First-principles data

- SnGe₄Si [P3m1, No. 156]: PET-OMAD-S (machine-learned potential) unit-cell volume 144.5 Å³, number of atoms in the cell 6
- PbCdS2 [Amm2]: r²SCAN+rVV10+SOC unit-cell volume 188.8 Å³, number of formula units Z 2
- Ca-Sn compound CaSn [Cmcm, No. 63]: r2SCAN unit-cell volume 242.6 Å³, number of atoms in the cell 8
- hafnium tantalum vanadium sulfide (Hf₂TaVS₈) [P3m1, No. 156]: r²SCAN+rVV10 unit-cell volume 245.2 Å³, number of atoms in the cell 12, volume per atom 20.44 Å³
- Sc₂GeTe₄ [R3̄m, No. 166]: rVV10 unit-cell volume (hexagonal axes, Z = 3) 660.7 Å³
- NaCu₄SO₃ [P3m1, No. 156]: PBE unit-cell volume (Z = 1) 116.1 Å³, volume per atom 12.90 Å³
- Ti-Ta-Mo compound TiTa₂Mo₆ [P3̄1m, No. 162]: PET-MAD-S 1.6 (machine-learned potential) unit-cell volume 145.7 Å³, number of formula units Z 1
- ZrSiC₂ [P6₃mc, No. 186]: PBEsol unit-cell volume 105.6 Å³, number of formula units Z 2
- livingstonite HgSb₄S₈: revPBE+D3 unit-cell volume (Z = 8) 2331 Å³
- Fe-Co-Pt-Ni compound Fe₄CoPtNi₂ [P4/mmm, No. 123]: r2SCAN unit-cell volume (8 atoms) 95.91 Å³, volume per atom 11.99 Å³
- ScRhNiGa [F-43m]: r2SCAN unit-cell volume 227.9 Å³, number of formula units Z 4
- Sn2Pb3Si3 [P3m1]: RPBE unit-cell volume (8 atoms) 270.2 Å³